{"compound": "rocksalt strontium selenide", "system": "Se vacancy (V_Se), in the growth that favours it most", "method": "r2SCAN+rVV10 with HSE06 band edges", "remark": "further charges may be stable", "defect formation energy at the valence band maximum (q = +2) [eV]": -3.30, "defect formation energy at the valence band maximum (q = +1) [eV]": -2.06, "defect formation energy at the valence band maximum (q = 0) [eV]": 0.45}
{"compound": "rhombohedral YOF", "space_group": "R-3m", "system": "Y vacancy, in the growth that favours it most", "method": "r2SCAN with HSE06 band edges", "defect formation energy at the valence band maximum (q = +2) [eV]": 2.86, "defect formation energy at the valence band maximum (q = +1) [eV]": 3.71, "defect formation energy at the valence band maximum (q = 0) [eV]": 5.82, "defect formation energy at the valence band maximum (q = -2) [eV]": 9.81, "defect formation energy at the valence band maximum (q = -3) [eV]": 11.97}
{"compound": "zinc-blende GeSi", "space_group": "F-43m", "system": "Ba on Ge's site, in the growth that favours it most", "method": "r2SCAN with HSE06 band edges", "remark": "further charges may be stable", "defect formation energy at the valence band maximum (q = 0) [eV]": 5.05, "defect formation energy at the valence band maximum (q = -1) [eV]": 5.71, "defect formation energy at the valence band maximum (q = -2) [eV]": 6.70}
{"compound": "gallium arsenide", "system": "Ru interstitial (Ruᵢ), in the growth that favours it most", "method": "r2SCAN with HSE06 band edges", "defect formation energy at the valence band maximum (q = +2) [eV]": 2.60, "defect formation energy at the valence band maximum (q = +1) [eV]": 2.84, "defect formation energy at the valence band maximum (q = -1) [eV]": 5.13, "defect formation energy at the valence band maximum (q = -2) [eV]": 6.85}